We ran r2SCAN+rVV10 on Sb3 Zr1 [Im$\bar{3}$m] and found that its cell volume is 222.6 Å³ and its number of atoms in the cell is 8.